Compound; Symmetry; Method; Result
stannite-type CdCu2GeTe4; -; r2SCAN+rVV10; "298 K rms displacement ⟨u_c²⟩^(1/2) of copper atoms 0.140 Å; u_rms of Cu perpendicular to c at 298 K 0.133 Å; 298 K rms displacement ⟨u_c²⟩^(1/2) of cadmium atoms 0.140 Å; u_rms of Cd perpendicular to c at 298 K 0.134 Å; 298 K rms displacement ⟨u_c²⟩^(1/2) of germanium atoms 0.100 Å; u_rms of Ge perpendicular to c at 298 K 0.106 Å"
C2H7GdO8S; P-1, No. 2; r2SCAN+rVV10; "√⟨u_a²⟩ of C at 298 K 0.105 Å; b-axis RMS displacement of C at 298 K 0.107 Å; 298 K rms displacement ⟨u_c²⟩^(1/2) of carbon atoms 0.118 Å; √⟨u_a²⟩ of O at 298 K 0.110 Å; b-axis RMS displacement of O at 298 K 0.119 Å; 298 K rms displacement ⟨u_c²⟩^(1/2) of oxygen atoms 0.116 Å"